Calculated properties

| formula | symmetry | system | theory | remark | result | lab value |
|---|---|---|---|---|---|---|
| CdBe4Te5 | I-4m2 | Cu on Be's site | the study of a defect (r2SCAN+rVV10, against HSE06's band edges, with one trapped carrier's self-interaction removed) | - | defect's formation energy in mid-gap, under the growth that favours it -0.41 eV | - |
| amorphous Hf$_{0.61}$Ta$_{0.39}$O$_{2.2}$ | - | - | r2SCAN+rVV10 | a learned potential made the glass; this method failed its lab check; its conductivities tend to be low | Allen-Feldman thermal conductivity (600 K) 0.939 W/(m K) | - |
| BaNiPdO$_{4}$ | Imma, no. 74 | - | r2SCAN+U | - | site moments (Ni) 1.69 μB | - |
| Sc4RhPt2Zn | R-3m | - | r²SCAN | - | states at the Fermi level 0.48 per eV per atom | - |
| Pd$_{2}$SnTe | P$\bar{6}$m2, no. 187 | - | HSE06 | - | theoretical band gap with spin-orbit coupling 0.00 eV | - |
| SrBi2O6 | P-31m | at 6 GPa | PBEsol | - | theoretical smallest direct gap 1.716 eV | - |
| Sc$_{4}$PtAgAu$_{2}$ | R$\bar{3}$m, no. 166 | - | r²SCAN | - | nearest neighbours (Sc–Pt) 2.80 Å; nearest neighbours (Sc–Au) 2.83 Å; nearest neighbours (Sc–Ag) 2.96 Å | - |
| V$_{3}$W$_{6}$Mo$_{2}$ | C2/m, no. 12 | (80$\bar{1}$) slab | r²SCAN | - | work function 4.79 eV | - |
| ZrH2Po | R3m | - | r²SCAN | - | energy above hull 6 meV/atom; cohesive energy 3.65 eV/atom; density 8.30 g/cm³; formation energy with spin-orbit coupling -0.476 eV/atom | - |
| RbTmSnBr6 | P312 | - | r2SCAN+rVV10 | 4f levels left out | energy above hull 31 meV/atom; density 4.18 g/cm³; formation energy with spin-orbit coupling -1.652 eV/atom | - |
| rock-salt NbC | Fm-3m | (111) surface, ending in half a plane of Nb over C | r²SCAN | - | surface energy 3.49 J/m² | NbC (Fm-3m): mean surface energy 2.35 J/m² |
| Au$_{7}$Zn$_{2}$ | P$\bar{3}$m1, no. 164 | - | r²SCAN | - | theoretical band gap 0.00 eV | - |